Simulation summary

triclinic SrTi4O8 [P-1, #2] / r²SCAN+U / highest phonon frequency 740 cm-1 / highest longitudinal phonon frequency at gamma 740 cm-1 / mean phonon frequency 369 cm-1 / Debye temperature of the mean phonon frequency 708 K / widest phonon gap 0 cm-1 / zero point energy 68.6 meV/atom
rhombohedral FeSiP3O11 [R-3c, #167] / r²SCAN+U / highest phonon frequency 1327 cm-1 / highest longitudinal phonon frequency at gamma 1327 cm-1 / mean phonon frequency 546 cm-1 / Debye temperature of the mean phonon frequency 1047 K / widest phonon gap 94 cm-1 / zero point energy 101.5 meV/atom
WOF3 [P212121] / r²SCAN+U / highest phonon frequency 938 cm-1 / highest longitudinal phonon frequency at gamma 938 cm-1 / mean phonon frequency 329 cm-1 / Debye temperature of the mean phonon frequency 631 K / widest phonon gap 83 cm-1 / zero point energy 61.2 meV/atom
NiPd2Te2 [Ibam] / DFT (r2SCAN) / highest phonon frequency 261 cm-1 / mean phonon frequency 123 cm-1 / Debye temperature of the mean phonon frequency 236 K / widest phonon gap 0 cm-1 / zero point energy 22.9 meV/atom / isochoric specific heat at 298 K 0.229 J/(g K)
orthorhombic ordered BaSe0.8S0.2 [Immm, #71] / r²SCAN+rVV10 / highest phonon frequency 218 cm-1 / highest longitudinal phonon frequency at gamma 218 cm-1 / mean phonon frequency 105 cm-1 / Debye temperature of the mean phonon frequency 201 K / widest phonon gap 0 cm-1 / zero point energy 19.5 meV/atom
YAgP2Se6 [P-31c] / r²SCAN+rVV10 / highest phonon frequency 470 cm-1 / mean phonon frequency 175 cm-1 / Debye temperature of the mean phonon frequency 335 K / widest phonon gap 122 cm-1 / zero point energy 32.5 meV/atom / isochoric specific heat at 298 K 0.312 J/(g K)
wurtzite BP / DFT (r2SCAN) / highest phonon frequency 819 cm-1 / highest longitudinal phonon frequency at gamma 819 cm-1 / mean phonon frequency 550 cm-1 / Debye temperature of the mean phonon frequency 1055 K / widest phonon gap 145 cm-1 / zero point energy 102.3 meV/atom [experiment: BP (F-43m): zone-centre LO phonon = 102 meV, Debye temperature = 985 K]
rhombohedral AcBrClF [R3m, #160] / r²SCAN+rVV10 / highest phonon frequency 360 cm-1 / highest longitudinal phonon frequency at gamma 360 cm-1 / mean phonon frequency 156 cm-1 / Debye temperature of the mean phonon frequency 299 K / widest phonon gap 71 cm-1 / zero point energy 28.9 meV/atom
BiPO4 [P21/m] / DFT (r2SCAN) / highest phonon frequency 1163 cm-1 / highest longitudinal phonon frequency at gamma 1163 cm-1 / mean phonon frequency 442 cm-1 / Debye temperature of the mean phonon frequency 848 K / widest phonon gap 300 cm-1 / zero point energy 82.2 meV/atom
Ag2MoO4 [Fd-3m] / DFT (r2SCAN) / highest phonon frequency 866 cm-1 / mean phonon frequency 282 cm-1 / Debye temperature of the mean phonon frequency 542 K / widest phonon gap 407 cm-1 / zero point energy 52.5 meV/atom / isochoric specific heat at 298 K 0.381 J/(g K)
monoclinic SiSe [C2, #5] / r²SCAN+rVV10 (remark: has imaginary modes; may be too low, without LO-TO splitting) / highest phonon frequency 522 cm-1
tetragonal LaSbTe [P4/nmm, #129] / r²SCAN+rVV10 (remark: has imaginary modes; may be too low, without LO-TO splitting) / highest phonon frequency 149 cm-1